Computed values

crystal	space group	system	functional	remark	result
KYSSe	R3m, no. 160	-	G0W0+BSE	-	lowest direct exciton binding energy 0.560 eV; EX (lowest bright state) 3.870 eV; BSE refractive index at 589 nm 2.345
cubic HfN(100) on top of cubic BaS(100)	-	-	r2SCAN+rVV10	-	minimum distance across the interface d_min 2.76 angstrom; interfacial dipole 0.276 eV
Pd3C	R-3c, no. 167	-	DFT-LDA	-	electronic density of states near the Fermi level (within about 0.4 eV) 0.426 states/eV per atom
LiMgGa	Pnma, no. 62	-	r2SCAN meta-GGA	-	volume 17.5 A^3/atom
Bi2SSe2	-	two-dimensional crystal	HSE06 hybrid DFT	-	calculated largest energy gap near the Fermi level 1.540 eV; calculated E_gap (HOMO-LUMO) 1.540 eV
Ba6SrCa2Zn3	Cmm2, no. 35	-1.5% biaxial strain in the (001) plane	r2SCAN meta-GGA	-	lowest optical phonon frequency at Γ (imaginary shown as negative) 22.11 cm^-1
TiNiRuIr	Pmmm, no. 47	-	r2SCAN meta-GGA	-	Vzz at the Ti nucleus -1.18 ×10²¹ V/m²; EFG asymmetry parameter η at the Ti site 0.39; Ti NQCC (absolute value) 7.04 MHz; highest NQR transition frequency for Ti 1.49 MHz; Vzz at the Ni nucleus 1.11 ×10²¹ V/m²; EFG asymmetry parameter η at the Ni site 0.57
trigonal PtSe2(0001) on top of tetragonal LaCuOSe(100)	-	-	r2SCAN+rVV10	-	minimum distance across the interface d_min 3.13 angstrom; interfacial dipole 1.16 eV
Na2UTiSe4	P2/m, no. 10	-	r2SCAN meta-GGA	-	volume 24.2 A^3/atom
chalcopyrite CuInTe2(103)/tetragonal AgInSe2(103) heterointerface	-	-	r2SCAN+rVV10	not checked against measurements	valence band discontinuity ΔEv (positive if higher in the film) 0.70 eV; conduction band discontinuity ΔEc (positive if higher in the film) 0.65 eV
Ca4Bi2O	I4/mmm, no. 139	La replacing Ca (LaCa), site 4e at 0 0 0.16	r2SCAN+rVV10 with HSE06 band edges	-	(0/+) thermodynamic transition level above the valence band edge 1.42 eV; donor ionization energy (0/+) 0.01 eV
ScMn4Si2	P4_2/mnm, no. 136	-	r2SCAN with spin–orbit coupling	-	orbital moment of Sc for c-axis magnetisation -0.003 μB; Sc orbital magnetic moment (spin quantization axis along a) -0.003 μB